TaMn4S8 (#8) by DFT (r2SCAN) -> site magnetic moment (max.) 4.06 Bohr magnetons, magnetisation μ0M 0.04 T, E(lowest non-FM order) − E(FM) -59 meV per magnetic atom
HfSiO (#129) by DFT (r2SCAN) -> atomic volume 12.9 Å^3/atom
CaP3 (P-1) by HSE06 under pressure (with r2SCAN's cells and pressures) -> HSE06 band gap volume deformation potential 4.04 eV, HSE06 volume deformation potential of the minimum direct band gap 4.04 eV
Pb2CdPd5Mg2 (#160) by DFT-PBEsol -> mean linear thermal expansion coefficient at 300 K (full QHA, PBEsol) 21.2 ppm/K, magnitude ratio of negative to positive mode contributions to the CTE at 300 K (PBEsol) 0.0 %